Simulation summary

According to rVV10, VSnSe4 (vanadium tin selenide) (space group C2/m) has a unit cell volume of 575.1 Å³ and a number of atoms in the cell of 24. At the r2SCAN+rVV10 level, K5In(CN2)3 (space group P1) shows a cell volume V of 269.1 Å³, a number of atoms in the cell of 15 and a volume per atom of 17.94 Å³. According to r2SCAN+D3(BJ), BiSbSe4 (space group P-1) has a cell volume of 345.6 Å³ and a number of formula units Z of 2. At the r2SCAN+rVV10 level, InCl3 (space group P63/mcm) shows a unit cell volume (Z = 2) of 218.9 Å³. According to r2SCAN, ScAu3Al (space group C2/m) has a volume of the unit cell (Z = 4) of 349.0 Å³ and a volume per atom of 17.45 Å³. At the PET-OMat-S (machine-learned potential) level, the Nb-Pt-Ni compound Nb2PtNi3 (space group Pmm2) shows a conventional cell volume of 83.78 Å³ and a number of atoms in the cell of 6. According to RPBE, diamond cubic silicon (space group Fd-3m) has a unit cell volume (8 atoms) of 164.9 Å³. According to PET-OMat-S (machine-learned potential), titanium nickel tin (space group P63/mmc) has a volume of the unit cell of 95.98 Å³, a number of formula units Z of 2 and a volume per atom of 16.00 Å³. According to r2SCAN, Sr2HfZrO6 (strontium hafnium zirconium oxide) (space group P4mm) has a conventional cell volume of 140.8 Å³ and a number of formula units Z of 1. At the r2SCAN+rVV10 level, CH3KN2O (space group Pbca) shows a volume of the conventional unit cell of 667.5 Å³, a number of atoms in the cell of 64 and a volume per atom of 10.43 Å³. At the r2SCAN level, the Sm-Rh-Sn compound SmRhSn (space group P-62m) shows a volume of the conventional unit cell (9 atoms) of 195.0 Å³. At the PBEsol level, the La-Ni compound LaNi (space group Cmcm) shows a unit cell volume (8 atoms) of 173.3 Å³. At the r2SCAN+rVV10 level, CeIn2PuSe4 (cerium indium plutonium selenide) (space group P2/m) shows a unit cell volume (8 atoms) of 239.5 Å³. At the PBE level, reidite-type hafnium orthosilicate shows a unit cell volume (24 atoms) of 235.2 Å³. At the r2SCAN level, ScAlN2 (space group R-3m) shows a volume of the unit cell (hexagonal axes) of 236.4 Å³ and a number of formula units Z of 6. According to r2SCAN+U+rVV10, Tl2MoCl5 (thallium molybdenum chloride) (space group I4/mcm) has a cell volume V (Z = 4) of 874.9 Å³ and a volume per atom of 27.34 Å³.